## CdClI (space group P3m1)
rVV10 results
unit-cell volume: 92.12 Å³
number of formula units Z: 1
volume per atom: 30.71 Å³

## tetragonal Fe2 N1 V1 Zn1 (space group P4/mmm)
optB88-vdW results
remark: not the ground state; doubtful
volume of the conventional unit cell: 55.18 Å³
number of formula units Z: 1

## MgZnSe2 (space group P4/mmm)
MS2 results
unit cell volume (4 atoms): 77.58 Å³

## monoclinic Bi4 Sb2 Se9 (space group Cm)
rev-vdW-DF2 results
cell volume V (30 atoms): 851.3 Å³

## SnGeC14 (space group P-4m2)
MACE-MPA-0 (machine-learned potential) results
volume of the conventional unit cell: 118.2 Å³
number of atoms in the cell: 16
volume per atom: 7.385 Å³

## NaP3O8 (space group C2/m)
AM05 results
volume of the unit cell: 282.2 Å³
number of formula units Z: 2

## Cd6S5Te (space group P3m1)
DFT (PBEsol) results
unit cell volume (Z = 1): 314.8 Å³
volume per atom: 26.23 Å³

## tetragonal Sb1 Te4 Th5 (space group I4/m)
r2SCAN+rVV10 results
unit cell volume: 627.2 Å³
number of formula units Z: 2
volume per atom: 31.36 Å³

## rhombohedral Na1 Se2 Y1 (space group R-3m)
DFT (PBE) results
conventional cell volume (hexagonal axes): 312.6 Å³
number of atoms in the cell: 12
volume per atom: 26.05 Å³

## tetragonal Co4 Cu4 Mn1 Ni1 Pt2 (space group I4/mmm)
MACE-MPA-0 (machine-learned potential) results
unit cell volume: 302.0 Å³
number of atoms in the cell: 24
volume per atom: 12.58 Å³

## orthorhombic As1 In4 P1 Sb2 (space group Pmm2)
PET-OMat-S+D3(BJ) (machine-learned potential) results
volume of the unit cell: 247.1 Å³
number of formula units Z: 1
volume per atom: 30.89 Å³

## La6CoO12 (space group R-3)
r2SCAN+rVV10 results
volume of the unit cell (hexagonal axes): 882.4 Å³
number of formula units Z: 3

## rhombohedral Bi1 In1 S3 (space group R3c)
PET-OMAD-S (machine-learned potential) results
unit cell volume (hexagonal axes): 732.4 Å³
number of formula units Z: 6

## trigonal Cd6 Se1 Te5 (space group P3m1)
DFT (PBEsol) results
unit-cell volume: 400.0 Å³
number of formula units Z: 1
volume per atom: 33.33 Å³

## cubic LaAlO3 (space group Pm-3m)
PET-MAD-S 1.6 (machine-learned potential) results
unit cell volume (Z = 1): 53.85 Å³

## HfZrAl (space group Pm)
r2SCAN meta-GGA results
cell volume (6 atoms): 124.0 Å³

## orthorhombic Lu1 Nb1 O4 (space group Cmmm)
MACE-MPA-0 (machine-learned potential) results
conventional cell volume (12 atoms): 157.2 Å³
volume per atom: 13.10 Å³

## antifluorite K2PtCl6 (space group Fm-3m)
vdW-DF-cx results
conventional cell volume: 923.8 Å³
number of atoms in the cell: 36

## tetragonal Ca2 Co1 Si1 (space group P4/nmm)
r2SCAN meta-GGA results
cell volume (8 atoms): 196.5 Å³
volume per atom: 24.56 Å³

## KMg2AlS4 (space group I-42m)
r2SCAN meta-GGA results
unit cell volume (16 atoms): 369.6 Å³
volume per atom: 23.10 Å³

## monoclinic Ge1 Ir2 Pd2 Si3 (space group Pm)
DFT (PBE) results
conventional cell volume: 122.1 Å³
number of formula units Z: 1
volume per atom: 15.27 Å³

## cubic C1 Hg3 Sc1 (space group Pm-3m)
PET-OMat-S (machine-learned potential) results
cell volume: 104.0 Å³
number of atoms in the cell: 5
volume per atom: 20.79 Å³

## CSi3 (space group R-3m)
GFN1-xTB (tight binding) results
unit-cell volume (hexagonal axes, 12 atoms): 206.8 Å³

## rhombohedral Be3 Cd1 S3 Te1 (space group R3m)
N12 results
volume of the unit cell (hexagonal axes): 435.6 Å³
number of atoms in the cell: 24
volume per atom: 18.15 Å³

## orthorhombic Ce2 Mn1 N3 (space group Immm)
DFT (PBEsol) results
cell volume: 156.0 Å³
number of formula units Z: 2
volume per atom: 13.00 Å³

## tetragonal Bi1 In1 O6 Pt1 (space group P42nm)
r2SCAN meta-GGA results
volume of the conventional unit cell: 225.4 Å³
number of atoms in the cell: 18

## orthorhombic Cu1 Te3 Tl1 Zr1 (space group Cmcm)
HSE06 hybrid DFT results
unit cell volume: 691.9 Å³
number of formula units Z: 4
volume per atom: 28.83 Å³

## trigonal Hg2 Mg2 S1 Se3 (space group P3m1)
HSE06 hybrid DFT results
cell volume: 216.1 Å³
number of formula units Z: 1
volume per atom: 27.01 Å³

## tetragonal Nb1 O6 Sn1 Sr2 (space group P4/mmm)
WC results
volume of the conventional unit cell (Z = 1): 136.2 Å³

## tetragonal Br1 S2 Tl5 (space group I4/mcm)
r2SCAN+rVV10 results
cell volume V: 916.8 Å³
number of atoms in the cell: 32

## Li5NI2 (space group Immm)
r2SCAN meta-GGA results
unit cell volume: 325.8 Å³
number of formula units Z: 2

## orthorhombic Ag2 Ge1 S2 Se2 Zn1 (space group Fmm2)
DFT-LDA results
volume of the unit cell: 699.8 Å³
number of formula units Z: 4